According to r2SCAN, Sc2Zn6Zr (#191) has a bandwidth of hyperbolic dispersion of 0.00 eV and an avg. Im ε_inter for λ from 800 to 2500 nm of 28.
According to r2SCAN, BiCu2Y5 (#140) has a bandwidth of hyperbolic dispersion of 0.00 eV and an avg. Im ε_inter for λ from 800 to 2500 nm of 36.
At the r2SCAN level, Ni4Y2Zn5 (#69) shows a bandwidth of hyperbolic dispersion of 0.00 eV and an avg. Im ε_inter for λ from 800 to 2500 nm of 37.
According to r2SCAN, Pd5In2Sb (I4/mmm) has a bandwidth of hyperbolic dispersion of 0.00 eV and an avg. Im ε_inter for λ from 800 to 2500 nm of 33.
According to r²SCAN+rVV10, As3Sb2TeY6 (#12) has a bandwidth of hyperbolic dispersion of 0.00 eV and an avg. Im ε_inter for λ from 800 to 2500 nm of 2.6.
According to r2SCAN, AgCuZr (#187) has a bandwidth of hyperbolic dispersion of 0.00 eV and an avg. Im ε_inter for λ from 800 to 2500 nm of 32.
According to r2SCAN, Ag4InSr2Zn3 (#115) has a bandwidth of hyperbolic dispersion of 0.00 eV and an avg. Im ε_inter for λ from 800 to 2500 nm of 41.
According to r2SCAN, Ca2Rh3Ge (R-3m) has a bandwidth of hyperbolic dispersion of 0.00 eV and an avg. Im ε_inter for λ from 800 to 2500 nm of 37.
At the r2SCAN level, IrLa4Pt2 (#12) shows a bandwidth of hyperbolic dispersion of 0.00 eV and an avg. Im ε_inter for λ from 800 to 2500 nm of 30.
According to r2SCAN, In3La4Zn (#123) has a bandwidth of hyperbolic dispersion of 0.00 eV and an avg. Im ε_inter for λ from 800 to 2500 nm of 35.
At the r2SCAN level, Ca2InNRu (#123) shows a bandwidth of hyperbolic dispersion of 0.16 eV and an avg. Im ε_inter for λ from 800 to 2500 nm of 37.
At the r2SCAN level, CaGa2Ni5 (#71) shows a bandwidth of hyperbolic dispersion of 0.00 eV and an avg. Im ε_inter for λ from 800 to 2500 nm of 43.
According to r2SCAN, Mg3Rh2Y2 (#12) has a bandwidth of hyperbolic dispersion of 0.00 eV and an avg. Im ε_inter for λ from 800 to 2500 nm of 37.
According to r2SCAN, CuNiSn2 (#164) has a bandwidth of hyperbolic dispersion of 0.00 eV and an avg. Im ε_inter for λ from 800 to 2500 nm of 30.
At the r2SCAN level, Ga7La2Zn (#115) shows a bandwidth of hyperbolic dispersion of 0.00 eV and an avg. Im ε_inter for λ from 800 to 2500 nm of 47.
At the r2SCAN level, In2LaSr (#47) shows a bandwidth of hyperbolic dispersion of 0.00 eV and an avg. Im ε_inter for λ from 800 to 2500 nm of 35.